Within r2SCAN+rVV10, In₄SiS₄ (space group Cc) is found to have an electric field gradient Vzz at Si of -0.62 ×10²¹ V/m² and a silicon electric field gradient (EFG) asymmetry parameter of 0.43.
Within r2SCAN+rVV10, C10H10Cl4CuN2S (space group P-1) is found to have an electric field gradient Vzz at Cu of -10.9 ×10²¹ V/m², a copper electric field gradient (EFG) asymmetry parameter of 0.15, a Cu NQCC (absolute value) of 58.2 MHz, a frequency of the uppermost Cu NQR line of 29.2 MHz, an electric field gradient Vzz at S of -21.3 ×10²¹ V/m² and a sulfur electric field gradient (EFG) asymmetry parameter of 0.90.
Sc4GaC2Bi (space group P-6m2) was studied in r²SCAN, where its electric field gradient Vzz at Bi equals -82.1 ×10²¹ V/m², its bismuth electric field gradient (EFG) asymmetry parameter equals 0.00, its Bi NQCC (absolute value) equals 838 MHz and its frequency of the uppermost Bi NQR line equals 140 MHz.
MgHfPt₂Al₂ (space group P3̄m1) was studied in r²SCAN, where its electric field gradient Vzz at Mg equals -1.24 ×10²¹ V/m², its magnesium electric field gradient (EFG) asymmetry parameter equals 0.00, its Mg NQCC (absolute value) equals 5.94 MHz, its frequency of the uppermost Mg NQR line equals 1.78 MHz and its hafnium electric field gradient (EFG) asymmetry parameter equals 0.00.
Within r2SCAN+rVV10, KTl2InCl6 (space group R-3) is found to have an electric field gradient Vzz at K of 1.60 ×10²¹ V/m², a potassium electric field gradient (EFG) asymmetry parameter of 0.00, a K NQCC (absolute value) of 2.33 MHz, a frequency of the uppermost K NQR line of 1.17 MHz, an electric field gradient Vzz at Tl of 2.88 ×10²¹ V/m² and a thallium electric field gradient (EFG) asymmetry parameter of 0.00.
Within r²SCAN, Pd₄GeP (space group Pnma) is found to have an electric field gradient Vzz at Ge of 7.28 ×10²¹ V/m², a germanium electric field gradient (EFG) asymmetry parameter of 0.74, a Ge NQCC (absolute value) of 34.5 MHz, a frequency of the uppermost Ge NQR line of 5.48 MHz, an electric field gradient Vzz at P of -2.31 ×10²¹ V/m² and a phosphorus electric field gradient (EFG) asymmetry parameter of 0.57.
Within r²SCAN, Ni₂Pt₃Ag (space group P3̄m1) is found to have an electric field gradient Vzz at Ni of -2.10 ×10²¹ V/m², a nickel electric field gradient (EFG) asymmetry parameter of 0.00, a Ni NQCC (absolute value) of 8.24 MHz, a frequency of the uppermost Ni NQR line of 4.12 MHz, an electric field gradient Vzz at Ag of -2.67 ×10²¹ V/m² and a silver electric field gradient (EFG) asymmetry parameter of 0.00.
SrCuVSe₃ (space group P2₁/m) was studied in r²SCAN, where its electric field gradient Vzz at Sr equals 2.76 ×10²¹ V/m², its strontium electric field gradient (EFG) asymmetry parameter equals 0.10, its Sr NQCC (absolute value) equals 20.4 MHz, its frequency of the uppermost Sr NQR line equals 3.40 MHz, its electric field gradient Vzz at Cu equals 1.80 ×10²¹ V/m² and its copper electric field gradient (EFG) asymmetry parameter equals 0.99.
SrAu₂Te₂ (space group I4₁/amd) was studied in r2SCAN+rVV10, where its electric field gradient Vzz at Sr equals 2.93 ×10²¹ V/m², its strontium electric field gradient (EFG) asymmetry parameter equals 0.00, its Sr NQCC (absolute value) equals 21.6 MHz, its frequency of the uppermost Sr NQR line equals 3.60 MHz, its electric field gradient Vzz at Te equals -28.1 ×10²¹ V/m² and its tellurium electric field gradient (EFG) asymmetry parameter equals 0.16.
Ti₅Cr (space group Cmmm) was studied in r²SCAN, where its electric field gradient Vzz at Cr equals 1.97 ×10²¹ V/m², its chromium electric field gradient (EFG) asymmetry parameter equals 0.40, its Cr NQCC (absolute value) equals 7.15 MHz and its frequency of the uppermost Cr NQR line equals 3.67 MHz.
Within r2SCAN+U+rVV10, Fe₂RhI₈ (space group Cm) is found to have an electric field gradient Vzz at Rh of -0.26 ×10²¹ V/m² and a rhodium electric field gradient (EFG) asymmetry parameter of 0.84.
K₂Mg(H₂P₂O₇)₂·2H₂O (space group P1̄) was studied in r²SCAN, where its electric field gradient Vzz at K equals -1.92 ×10²¹ V/m², its potassium electric field gradient (EFG) asymmetry parameter equals 0.53, its K NQCC (absolute value) equals 2.80 MHz, its frequency of the uppermost K NQR line equals 1.47 MHz, its electric field gradient Vzz at Mg equals -0.25 ×10²¹ V/m² and its magnesium electric field gradient (EFG) asymmetry parameter equals 0.92.